Calculated properties

At the r2SCAN+U level, Y2AlCrO6 [P21/c, No. 14] shows an E_hull of 3 meV/atom and a mass density of 5.53 g/cm³.

According to r2SCAN+U, Cu2Te2O5Cl2 [P-4, No. 81] has an E_hull of 0.0 meV/atom, a mass density of 4.72 g/cm³ and a DFT+SOC formation energy of -1.001 eV atom⁻¹.

At the DFT (r2SCAN) level, Cs3Cr2H9 [P63/mmc, No. 194] shows an E_hull of 0.0 meV/atom, an atomisation energy per atom of 2.40 eV atom⁻¹ and a mass density of 3.18 g/cm³.

According to DFT (r2SCAN), Ti2Sn3O10 [Cmm2] has an E_hull of 32 meV/atom, an atomisation energy per atom of 5.59 eV atom⁻¹, a mass density of 5.93 g/cm³ and a DFT+SOC formation energy of -2.415 eV atom⁻¹.

According to r2SCAN+rVV10, Tb(NO3)3 [P21/c, No. 14] (remark: 4f levels left out) has an E_hull of 0.0 meV/atom and a mass density of 3.60 g/cm³.

At the r2SCAN+rVV10 level, CsAg2TaS4 [Ama2] shows an E_hull of 0.0 meV/atom, an atomisation energy per atom of 4.38 eV atom⁻¹, a mass density of 4.85 g/cm³ and a DFT+SOC formation energy of -0.907 eV atom⁻¹.

According to r2SCAN+rVV10, AgAuBr2Cl2 [C2/c, No. 15] has an E_hull of 0.0 meV/atom, an atomisation energy per atom of 2.53 eV atom⁻¹, a mass density of 5.74 g/cm³ and a DFT+SOC formation energy of -0.439 eV atom⁻¹.

At the r2SCAN+U level, BaCo3O6 [C2/m, No. 12] shows an E_hull of 0.0 meV/atom and a mass density of 5.35 g/cm³.

Experimentally, CsS3 (P-1) has a density of 3.076 g/cm³ (triclinic). According to r2SCAN+rVV10, CsS3 [P-1, No. 2] has an E_hull of 22 meV/atom, an atomisation energy per atom of 3.17 eV atom⁻¹ and a mass density of 3.02 g/cm³.

According to r2SCAN+rVV10, Cs3WS4 [Pnma, No. 62] has an E_hull of 0.0 meV/atom, an atomisation energy per atom of 4.10 eV atom⁻¹, a mass density of 4.27 g/cm³ and a DFT+SOC formation energy of -1.217 eV atom⁻¹.

According to r2SCAN+rVV10, C6H8BrN3O2 [P21/c, No. 14] has an E_hull of 410 meV/atom, an atomisation energy per atom of 4.44 eV atom⁻¹ and a mass density of 1.98 g/cm³.

At the DFT (r2SCAN) level, YAg2O4 [C2/c, No. 15] shows an E_hull of 0.0 meV/atom, an atomisation energy per atom of 4.54 eV atom⁻¹ and a mass density of 6.96 g/cm³.

According to r2SCAN+rVV10, K2NaPaSe4 [P2/m, No. 10] has an E_hull of 19 meV/atom, an atomisation energy per atom of 4.15 eV atom⁻¹, a mass density of 4.61 g/cm³ and a DFT+SOC formation energy of -1.573 eV atom⁻¹.

According to DFT (r2SCAN), YIn(AsO4)2 [I-4m2, No. 119] has an E_hull of 27 meV/atom, an atomisation energy per atom of 5.00 eV atom⁻¹ and a mass density of 5.28 g/cm³.

At the r2SCAN+rVV10 level, RbKPdS2 [Imm2, No. 44] shows an E_hull of 7 meV/atom, an atomisation energy per atom of 3.54 eV atom⁻¹ and a mass density of 3.95 g/cm³.

At the r2SCAN+rVV10 level, Pb(O2)Br2 [C2/m, No. 12] shows an E_hull of 37 meV/atom, an atomisation energy per atom of 2.98 eV atom⁻¹, a mass density of 4.58 g/cm³ and a DFT+SOC formation energy of -0.566 eV atom⁻¹.

According to DFT (r2SCAN), K2ZnCl2F2 [I4/mmm] has an E_hull of 16 meV/atom, an atomisation energy per atom of 3.48 eV atom⁻¹ and a mass density of 3.06 g/cm³.

According to r2SCAN+rVV10, C16H48Si8 [P-1] has an E_hull of 57 meV/atom, an atomisation energy per atom of 4.00 eV atom⁻¹ and a mass density of 1.10 g/cm³.

At the DFT (r2SCAN) level, Tl2ZrW3O12 [R-3m, No. 166] shows an E_hull of 28 meV/atom, an atomisation energy per atom of 6.10 eV atom⁻¹, a mass density of 7.28 g/cm³ and a DFT+SOC formation energy of -2.304 eV atom⁻¹.

At the DFT (r2SCAN) level, YAlGeO5 [C2/c] shows an E_hull of 65 meV/atom, an atomisation energy per atom of 6.17 eV atom⁻¹ and a mass density of 4.98 g/cm³.

At the r2SCAN+rVV10 level, K3NaMg2Cl8 [P-3m1, No. 164] shows an E_hull of 86 meV/atom, an atomisation energy per atom of 3.48 eV atom⁻¹ and a mass density of 1.99 g/cm³.

According to DFT (r2SCAN), La4Cu3MoO12 [P21/m, No. 11] has an E_hull of 21 meV/atom, an atomisation energy per atom of 5.93 eV atom⁻¹ and a mass density of 5.75 g/cm³.

At the r2SCAN+rVV10 level, Na5SbS4Cl2 [Amm2] shows an E_hull of 33 meV/atom, an atomisation energy per atom of 3.26 eV atom⁻¹, a mass density of 2.40 g/cm³ and a DFT+SOC formation energy of -1.310 eV atom⁻¹.

According to r2SCAN+rVV10, C12H14N2O4Zn [P-1, No. 2] has an E_hull of 227 meV/atom, an atomisation energy per atom of 4.76 eV atom⁻¹ and a mass density of 1.70 g/cm³.